DFT results

Ni2Ca2Si (Immm, #71) was studied in r²SCAN, where its Ca 3d partial density of states at the Fermi level per eV per Ca atom equals 0.30, its Ni 3d partial density of states at the Fermi level per eV per Ni atom equals 0.48 and its Si 3p partial density of states at the Fermi level per eV per Si atom equals 0.67.